Simulation summary

formula	space group	system	measured	method	remark	energy of formation [eV per atom]
NbOBr2	C2, monoclinic	-	-	r2SCAN+D3(BJ)-ATM	-	-1.91
Rb4La3CeO8	R-3m, rhombohedral	-	-	r2SCAN+U	-	-2.91
SnV6O12	R-3, rhombohedral	-	-	r2SCAN+U	-	-2.37
YLu	P-3m1, trigonal	4/4 SL	-	r2SCAN	-	0.01
MgCdS2	I-42d	-	-	optPBE-vdW	-	-1.19
SnCd2Hg2Se5	I-4m2, tetragonal	-	-	LDA	-	-0.29
C2O	Cmcm, orthorhombic	-	-	r2SCAN+D4	-	-0.25
Tl2Zn3Se4	P2/c, monoclinic	-	-	r2SCAN	-	-0.67
AlGe5Bi2	Pm, monoclinic	-	-	r2SCAN+rVV10	-	0.05
CuMg2O3	Immm	-	-	r2SCAN+U	-	-2.24
Ta3Nb3Pt2	R32, rhombohedral	1/1 SL	-	PBEsol	-	-0.43
La6SbSe2S3	C2/m, monoclinic	-	-	r2SCAN+rVV10	-	-2.23
Ca16PdAl12	Cm, monoclinic	-	-	r2SCAN	-	-0.21
TaRhPt	P63/mmc, hexagonal	-	-	WC	doubtful: it includes the strain energy of another functional's geometry	-0.56
TeO3	R-3c	-	formation enthalpy -348 kJ/mol (298 K)	PBEsol	doubtful: two programs disagree under PBEsol	-0.94
TaWRuNi5	Amm2, orthorhombic	-	-	vdW-DF-cx	doubtful: it includes the strain energy of another functional's geometry	-0.22
Ba6Sr10Ca	P-31m, trigonal	-	-	r2SCAN	-	0.06
Zr2Mo	Fd-3m	-	-	r2SCAN	-	0.02
NbSeF2	P4/nmm	-	-	r2SCAN+rVV10	-	-2.33
HoCuO3	Pbcm, orthorhombic	-	-	r2SCAN	-	-2.34
LiIr2Si	Fm-3m	-	-	SevenNet-0 (machine-learned potential)	-	-0.67
Ca2FeAlO5	Ima2, orthorhombic	-	formation enthalpy -2.919 eV/atom (298 K)	r2SCAN	-	-2.87
ZnAlSn	P4/nmm, tetragonal	-	-	r2SCAN	-	0.14
AgZn2InTe4	I-42m	-	-	r2SCAN+rVV10	-	-0.42
Y3ZrTi2N6	C2/m, monoclinic	-	-	vdW-DF3-opt1	-	-1.95
HgTl2S	R3m, rhombohedral	-	-	r2SCAN+rVV10	-	-0.27
Ta9O21(AsO4)	I-4, tetragonal	-	-	r2SCAN	-	-2.93
Ni3Ir	Immm, orthorhombic	-	-	PBEsol	-	0.12
Mg2Ni2Ga3	C2/m	-	-	r2SCAN	-	-0.36
Sc4SnAsTe2	P2/m, monoclinic	-	-	PET-OMat-S (machine-learned potential)	-	-1.08
Cs2Tl3I5	C2/m	-	-	optB88-vdW	doubtful: it includes the strain energy of another functional's geometry	-1.41
Zr2MoAl3	R-3m, rhombohedral	-	-	r2SCAN	-	-0.48